r²SCAN predicts that WCo8 (I4/mmm) has a M_tot per f.u. of 12.4 Bohr magnetons.
r2SCAN+rVV10 gives indium telluride chloride (P21/c) a magnetic moment per formula unit of 0.00 μB.
r2SCAN+rVV10 predicts that silver sulfide (Pn-3m) has a total spin moment of 0.00 μB per formula unit.
r²SCAN gives Li6PdSi2 (P3m1) a magnetic moment of 0.00 μB per formula unit.
r2SCAN+rVV10 gives TaWTe4 (Pmn21) a net moment per formula unit of 0.00 μB.
r²SCAN gives GdCu2I4Br (I4/m) a magnetic moment of 0.00 μB/formula unit.
r²SCAN predicts that Ca2FeF6 (Cmce) has a total magnetization of 0.00 μB per formula unit.
r²SCAN gives CaMnSi (Pnma) a net magnetic moment of 0.00 μB per formula unit.
LDA gives Ti5Co4Al (P4/mmm) (remark: doubtful: it relaxed to a cell whose proportions differ from the given one's by over 8%) a magnetic moment per formula unit of 0.00 μB.
TPSS gives Sc4IrCo (P4/mmm) (remark: another spin order may be lower) a M_tot per f.u. of 0.77 Bohr magnetons.
r2SCAN+rVV10 gives Co4V2SiGe3 (Amm2) (remark: another spin order may be lower) a net magnetic moment of 5.92 μB per formula unit.
HSE06 gives CsDyS2 (R-3m) (remark: other calculations of this phase find no net moment) a net moment per formula unit of 5.0 μB.
r2SCAN+rVV10 predicts that Ac2C2N (C2/m) has a total magnetic moment of 0.00 μB per formula unit.
r²SCAN gives NaRhF6 (R-3) (remark: other calculations of this phase find no net moment) a magnetic moment of 2.0 μB/formula unit.
r²SCAN predicts that Rh2In3Te (Fmm2) has a total spin moment of 0.00 μB per formula unit.
r²SCAN predicts that ScHf2NbGe8 (Imm2) has a total spin moment of 0.00 μB/formula unit.